Calculations on CsKFe4O7 (cesium potassium iron oxide) (P312) with r²SCAN yield a ρ of 5.05 g cm⁻³, a decomposition energy ΔE_d (compound minus competing phases) of 56 meV atom⁻¹ and an E_coh of 4.78 eV atom⁻¹.
Calculations on Hf3Ti2Si3 (hafnium titanium silicide) (P63/mcm) with r²SCAN yield a ρ of 8.77 g cm⁻³, a decomposition energy ΔE_d (compound minus competing phases) of -20 meV atom⁻¹, an E_coh of 6.17 eV atom⁻¹ and a density of states at the Fermi level of 0.40 per eV per atom.